YGa6Al (P4/mmm)
functional: DFT (r2SCAN)
ε″ (interband, 0.5 eV): 149
ε″ (interband, 0.75 eV): 141
ε″ (interband, 1 eV): 92
ε″ (interband, 1.25 eV): 63
ε″ (interband, 1.5 eV): 62
ε″ (interband, 2 eV): 33